DFT results

## amorphous O60Al40, Bi dopant on an Al site, mean over sites
DFT-r2SCAN results
remark: the same calculation in HSE06 failed its lab check; a learned potential made the glass
(0/+1) charge transition level above the VBM: 0.22 eV
(−1/0) charge transition level above the VBM: 4.00 eV

## 4H-carborundum, O dopant on a C site neighboring a S dopant on a C site
DFT-HSE06 results
remark: O_C–S_C(+4) may not be converged
(+2/+4) charge transition level above the VBM: 0.78 eV
(+2/+4) charge transition level below the CBM: 2.36 eV